Computed values

formula & space group & functional & result & expt. \\
\hline
alpha-Al2O3 & R-3c & r2SCAN meta-GGA & maximum phonon wavenumber 906 cm⁻¹; highest Γ-point LO phonon wavenumber 906 cm⁻¹; average phonon frequency ⟨ω⟩ 502 cm⁻¹; Debye temperature from the mean phonon frequency 962 K; largest frequency gap in the phonon band structure 0 cm⁻¹; zero-point energy 93.3 meV/atom & Debye temperature 1000 K (sapphire, approximate value) \\
GaCa$_{3}$P$_{3}$ & Cmce & r2SCAN meta-GGA & maximum phonon wavenumber 365 cm⁻¹; highest Γ-point LO phonon wavenumber 365 cm⁻¹; average phonon frequency ⟨ω⟩ 196 cm⁻¹; Debye temperature from the mean phonon frequency 375 K; largest frequency gap in the phonon band structure 9 cm⁻¹; zero-point energy 36.4 meV/atom & - \\
AlCoLa$_{2}$O$_{6}$ & R-3 & r2SCAN+U & maximum phonon wavenumber 761 cm⁻¹; average phonon frequency ⟨ω⟩ 358 cm⁻¹; Debye temperature from the mean phonon frequency 687 K; largest frequency gap in the phonon band structure 28 cm⁻¹; zero-point energy 66.6 meV/atom; specific isochoric heat capacity c$_{v}$ at T = 298 K 0.415 J g⁻¹ K⁻¹ & - \\
Ni$_{2}$SrP$_{4}$ & Fddd & r2SCAN meta-GGA & maximum phonon wavenumber 447 cm⁻¹; average phonon frequency ⟨ω⟩ 243 cm⁻¹; Debye temperature from the mean phonon frequency 466 K; largest frequency gap in the phonon band structure 14 cm⁻¹; zero-point energy 45.2 meV/atom; specific isochoric heat capacity c$_{v}$ at T = 298 K 0.466 J g⁻¹ K⁻¹ & - \\
KClF$_{6}$ & R-3 & r2SCAN meta-GGA & maximum phonon wavenumber 714 cm⁻¹; highest Γ-point LO phonon wavenumber 714 cm⁻¹; average phonon frequency ⟨ω⟩ 248 cm⁻¹; Debye temperature from the mean phonon frequency 476 K; largest frequency gap in the phonon band structure 152 cm⁻¹; zero-point energy 46.2 meV/atom & - \\
CrBeEr$_{3}$S$_{7}$ & P6$_{3}$ & r2SCAN meta-GGA & maximum phonon wavenumber 560 cm⁻¹; highest Γ-point LO phonon wavenumber 551 cm⁻¹; average phonon frequency ⟨ω⟩ 231 cm⁻¹; Debye temperature from the mean phonon frequency 444 K; largest frequency gap in the phonon band structure 153 cm⁻¹; zero-point energy 43.0 meV/atom & - \\
V3S & P42/nbc & r2SCAN meta-GGA & maximum phonon wavenumber 459 cm⁻¹; average phonon frequency ⟨ω⟩ 262 cm⁻¹; Debye temperature from the mean phonon frequency 502 K; largest frequency gap in the phonon band structure 21 cm⁻¹; zero-point energy 48.7 meV/atom; specific isochoric heat capacity c$_{v}$ at T = 298 K 0.468 J g⁻¹ K⁻¹ & - \\
AlIn$_{2}$YS$_{6}$ & C2/c & r2SCAN+rVV10 & maximum phonon wavenumber 504 cm⁻¹; highest Γ-point LO phonon wavenumber 504 cm⁻¹; average phonon frequency ⟨ω⟩ 214 cm⁻¹; Debye temperature from the mean phonon frequency 410 K; largest frequency gap in the phonon band structure 45 cm⁻¹; zero-point energy 39.8 meV/atom & - \\
calcium indium oxide & Fd-3m & r2SCAN meta-GGA & maximum phonon wavenumber 600 cm⁻¹; average phonon frequency ⟨ω⟩ 315 cm⁻¹; Debye temperature from the mean phonon frequency 605 K; largest frequency gap in the phonon band structure 0 cm⁻¹; zero-point energy 58.6 meV/atom; specific isochoric heat capacity c$_{v}$ at T = 298 K 0.423 J g⁻¹ K⁻¹ & - \\
C$_{6}$ON$_{2}$S$_{4}$F & Cmc2$_{1}$ & r2SCAN+rVV10 & maximum phonon wavenumber 1557 cm⁻¹; average phonon frequency ⟨ω⟩ 600 cm⁻¹; Debye temperature from the mean phonon frequency 1151 K; largest frequency gap in the phonon band structure 126 cm⁻¹; zero-point energy 111.6 meV/atom; specific isochoric heat capacity c$_{v}$ at T = 298 K 0.770 J g⁻¹ K⁻¹ & - \\
WScMg$_{2}$O$_{6}$ & P1 & r2SCAN+U & maximum phonon wavenumber 820 cm⁻¹; highest Γ-point LO phonon wavenumber 816 cm⁻¹; average phonon frequency ⟨ω⟩ 379 cm⁻¹; Debye temperature from the mean phonon frequency 727 K; largest frequency gap in the phonon band structure 62 cm⁻¹; zero-point energy 70.5 meV/atom & - \\
ilmenite CdTiO3 & R-3 & r2SCAN meta-GGA & maximum phonon wavenumber 748 cm⁻¹; highest Γ-point LO phonon wavenumber 743 cm⁻¹; average phonon frequency ⟨ω⟩ 342 cm⁻¹; Debye temperature from the mean phonon frequency 657 K; largest frequency gap in the phonon band structure 0 cm⁻¹; zero-point energy 63.7 meV/atom & - \\